First-principles data

According to hybrid DFT (HSE06), BrH2I3Tl2 (space group Fmm2, no. 42) has a mean atomic volume of 34.3 Å^3/atom. At the r²SCAN+rVV10 level, Mo5OsTa6 (space group Immm, no. 71) shows a mean atomic volume of 16.4 Å^3/atom. According to DFT (r2SCAN), Zn2Ga3Al (space group P21/m) has a mean atomic volume of 18.1 Å^3/atom. According to DFT (r2SCAN), Cu2NiSe4 (space group P-1, no. 2) has a mean atomic volume of 17.9 Å^3/atom. At the DFT (r2SCAN) level, B4Ba3F22Si (space group P1, no. 1) shows a mean atomic volume of 12.8 Å^3/atom. At the DFT (LDA) level, B2Sb3N4P (space group I-4m2) shows a mean atomic volume of 13.1 Å^3/atom. At the DFT (r2SCAN) level, Ge5La4Si2 (space group P2/m, no. 10) shows a mean atomic volume of 23.9 Å^3/atom. At the r²SCAN+SOC level, BiCa2Mg2P2SbSr2 (space group Cm, no. 8) shows a mean atomic volume of 29.0 Å^3/atom. At the r²SCAN+SOC level, As3LiSi2 (space group Imm2, no. 44) shows a mean atomic volume of 21.5 Å^3/atom. At the SevenNet-l3i5+D3(BJ) (machine-learned potential) level, Cl2FHSr2 (space group P-4m2, no. 115) shows a mean atomic volume of 19.7 Å^3/atom. According to r²SCAN+rVV10, Cs2GaScTe4 (space group Fddd, no. 70) has a mean atomic volume of 41.9 Å^3/atom. According to DFT (PBEsol), PdRu2W (space group P4/mmm, no. 123) has a mean atomic volume of 14.1 Å^3/atom.